Computed values

At the DFT (r2SCAN) level, O2 S2 Sc3 (R3̄m) shows a unit cell volume (hexagonal axes, Z = 3) of 311.4 Å³ and a volume per atom of 14.83 Å³.
At the DFT (r2SCAN) level, Y2AuMg (Fm-3m) shows a unit cell volume (Z = 4) of 395.1 Å³.
According to DFT (r2SCAN), Ga1 N3 Sc1 Y1 (P3m1) has a unit cell volume of 70.46 Å³ and a number of atoms in the cell of 6.
According to DFT (r2SCAN), IrPt (R-3m) has a unit cell volume (hexagonal axes) of 88.38 Å³ and a number of atoms in the cell of 6.